First-principles data

Pb2HgSnSe4 in P2/m by DFT-r2SCAN → unit cell volume (Z = 1) 219.1 Å³
ordered Hf0.25Zr0.75P in P-3m1, #164 by DFT-PBEsol → unit cell volume 287.6 Å³, number of atoms in the cell 16
germanium monoselenide in F-43m, #216 by DFT-PBEsol → unit cell volume 241.3 Å³, number of atoms in the cell 8
ordered HgS0.75Se0.25 in P3m1, #156 by Stillinger-Weber (force field) → cell volume (8 atoms) 206.6 Å³, volume per atom 25.83 Å³
InGaAl3Sb5 in R3m by DFT-PBEsol → unit-cell volume (hexagonal axes) 902.8 Å³, number of formula units Z 3
Ir2Se2BrCl in Pmm2, #25 by r2SCAN+rVV10 → volume of the unit cell 132.9 Å³, number of formula units Z 1
Y2Si5 in R-3m, #166 by DFT-r2SCAN → unit cell volume (hexagonal axes, 42 atoms) 825.3 Å³
Cu3NbTe2S2 in Cmm2 by DFT-r2SCAN → unit-cell volume 375.9 Å³, number of atoms in the cell 16
Mn2CrSn in F-43m, #216 by HSE03 → volume of the unit cell (Z = 4) 304.7 Å³
PtAl4Sn in P4/mmm, #123 by PET-OMat-S (machine-learned potential) → conventional cell volume (Z = 1) 121.3 Å³
Sr2RhPdBi4 in Amm2, #38 by r2SCAN+rVV10 → cell volume (16 atoms) 461.0 Å³
LiScPdNi in F-43m, #216 by DFT-HSE06 → unit cell volume 237.4 Å³, number of atoms in the cell 16
Ga4NAs2Bi in R3m by PET-OMat-S (machine-learned potential) → volume of the conventional unit cell (hexagonal axes, Z = 3) 546.9 Å³, volume per atom 22.79 Å³
BaCuTeF in P21/m by DFT-r2SCAN → volume of the conventional unit cell (8 atoms) 184.2 Å³, volume per atom 23.03 Å³
In2GaN3 in Imm2, #44 by DFT-PBE → unit cell volume (Z = 2) 174.5 Å³, volume per atom 14.54 Å³
RuNi2Cd in Fm-3m, #225 by vdW-DF → unit-cell volume 230.9 Å³, number of formula units Z 4, volume per atom 14.43 Å³
Sc4InSiC2 in P-6m2, #187 by r2SCAN+SOC → unit cell volume (8 atoms) 139.8 Å³
ordered Mg0.5Hg0.5Se0.25Te0.75 in P3m1, #156 by MACE-MPA-0 (machine-learned potential) → cell volume (8 atoms) 275.4 Å³
alpha-titanium by PET-OMat-S (machine-learned potential) → unit cell volume 34.66 Å³, number of atoms in the cell 2, volume per atom 17.33 Å³
K2SeBr6 in Fm-3m by MACE-MPA-0+D3(BJ) (machine-learned potential) → unit cell volume 1159 Å³, number of formula units Z 4, volume per atom 32.20 Å³
Zn2InPN4 in I-4, #82 by DFT-HSE06 → unit cell volume 184.9 Å³, number of formula units Z 2
RuCoNiSi6 in I4mm, #107 by SevenNet-l3i5 (machine-learned potential) → unit cell volume (Z = 2) 246.7 Å³, volume per atom 13.70 Å³
Ti2ZrVSi4 in Pmmm, #47 by DFT-PBEsol → unit cell volume (8 atoms) 116.7 Å³
Mg3Hg3Se4Te2 in P3m1, #156 by DFT (LDA) → cell volume V 342.8 Å³, number of formula units Z 1